Simulation summary

monoclinic Hf₂SnSSe₅ (Cm) was studied in HSE06+D3, where its calculated bandgap energy equals 0.83 eV.

Within SOGGA11, Co5NiPt3 (P31m) is found to have a calculated bandgap energy of 0.00 eV.

monoclinic RbCrI₃ (C2/m) was studied in ωB97X, where its calculated bandgap energy equals 6.92 eV.

Within r2SCAN meta-GGA, monoclinic LiTa₂H₆ (C2/m) is found to have a calculated bandgap energy of 0.00 eV.

Within rVV10, monoclinic KSnFI₂ (P2₁/m) (-1.5% biaxial strain parallel to (001)) is found to have a calculated bandgap energy of 2.47 eV.

monoclinic SrC₂ was studied in optB88-vdW, where its calculated bandgap energy equals 2.25 eV.

Within HSE06 hybrid DFT, trigonal InB₅PSb₅ (P3m1) is found to have a calculated bandgap energy of 0.00 eV.

Within HSE06 hybrid DFT, monoclinic PdV₃O₉ (C2/c) is found to have a calculated bandgap energy of 1.62 eV.

Within HSE06 hybrid DFT, KSbO3-type Bi₃Ru₃O₁₁ is found to have a calculated bandgap energy of 0.30 eV.

Within HSE06 hybrid DFT, a disordered solid solution of Ba₀.₃₅Ca₀.₆₅MoO₄ (I4₁/a) is found to have a calculated bandgap energy of 5.08 eV.

trigonal Zn₅HgSe₃Te₃ (P3m1) (under 1.5 GPa pressure) was studied in HSE12, where its calculated bandgap energy equals 1.59 eV.

Within mBJ, monoclinic Ag₂ZnSiSe₂Te₂ (C2) is found to have a calculated bandgap energy of 1.16 eV.